Calculated properties

At the r2SCAN+rVV10 level, the BiTi5 (0 1 0) surface (space group Cmmm) shows a surface energy of 1.38 J m⁻².

At the PBEsol level, the Ag8AuPt2 (1 0 0) surface (space group C2/m) (21.0 Å slab) shows a surface energy of 1.76 J m⁻².

At the r²SCAN level, the Ga2Cu5Pd (1 0 1) surface (space group Pbam) shows a surface energy of 1.47 J m⁻².

According to r²SCAN, the (001) surface of Fe2MnAl (space group I4/mmm) has a surface energy of 2.26 J m⁻².

At the r²SCAN level, the (010) surface of MoSn16Ge15Si31As (space group P1) (remark: may be polar) shows a surface energy of 1.03 J m⁻².

At the r2SCAN+SOC level, the (001) surface of Au3Cu (space group Pmmn) (9.8 Å film) (remark: doubtful: it includes the strain energy of another functional's geometry) shows a surface energy of 0.99 J m⁻².

According to r2SCAN+rVV10, the SrLiAs (1 0 0) surface (space group Pnma) has a surface energy of 0.90 J m⁻².

According to PBEsol+SOC, the CoMn2Cr (1 1 0) surface (space group P4/mmm) (4.0 Å slab) (remark: doubtful) has a surface energy of 2.72 J m⁻².

According to r²SCAN, the WPdSrO6 (11-22) surface (space group P312) (O-terminated, with 2 O beneath) has a surface energy of 1.00 J m⁻².

According to MACE-MPA-0 (machine-learned potential), the NiCoRu2 (11-20) surface (space group R-3m) (5.2 Å slab) has a surface energy of 2.40 J m⁻².

At the EAM (force field) level, the Pt12W (0 0 1) surface (space group Im-3) (3.7 Å slab) shows a surface energy of 2.62 J m⁻².

According to r²SCAN, the (10-10) surface of GdInO3 (space group P63cm) has a surface energy of 1.18 J m⁻².

At the MACE-MPA-0 (machine-learned potential) level, the PtSbSe (0 0 1) surface (space group P213) (6.3 Å slab) shows a surface energy of 0.42 J m⁻².

At the PBEsol level, the GaCuPdCa (11-20) surface (space group R3m) (4.3 Å slab) shows a surface energy of 1.10 J m⁻².

At the r2SCAN+rVV10 level, the BiGeTe3 (01-12) surface (space group R3m) shows a surface energy of 0.35 J m⁻².

At the r2SCAN+U+rVV10 level, the MnRb4Cl6 (01-11) surface (space group R-3c) shows a surface energy of 0.34 J m⁻².